First-principles data

| Crystal | Symmetry | Method | Result |
|---|---|---|---|
| PdPt<sub>3</sub>Cu<sub>6</sub> | No. 11 | r2SCAN meta-GGA | NN Pt–Cu separation 2.53 Å; first-neighbor distance r(Cu–Cu) 2.56 Å; NN Pd–Cu separation 2.57 Å |
| PuHgInSb | Pmmm | r²SCAN+rVV10 | formation energy per atom -0.51 eV atom⁻¹ |